Calculated properties

- tetragonal magnesium manganite: r2SCAN meta-GGA volume of the conventional unit cell 303.8 Å³, number of atoms in the cell 28